crystal, symmetry, theory, remark, result
rock-salt BaO, Fm-3m, DFT (PBEsol), -, cell volume 165.6 Å³; number of formula units Z 4
CaSnCl6, No. 148, hybrid DFT (HSE06), -, cell volume (hexagonal axes) 654.1 Å³; number of formula units Z 3; volume per atom 27.25 Å³
Fe2CoSi, No. 119, HSE12, doubtful: this method may have relaxed the cell to another structure than the given one, unit cell volume 91.92 Å³; number of atoms in the cell 8; volume per atom 11.49 Å³
Sr6P2NCl3, No. 12, r²SCAN+rVV10, -, cell volume V 656.4 Å³; number of atoms in the cell 24; volume per atom 27.35 Å³
Nd3Pt4Al4, No. 71, DFT (PBE), -, cell volume (Z = 2) 444.0 Å³
chalcopyrite CuInSe2, I-42d, DFT (PBE), -, cell volume V 406.7 Å³; number of formula units Z 4
normal spinel magnesium aluminum oxide, -, DFT (PBE), -, unit-cell volume 548.6 Å³; number of formula units Z 8; volume per atom 9.796 Å³
hexagonal InGaO3, -, DFT (r2SCAN), -, cell volume V (Z = 2) 115.8 Å³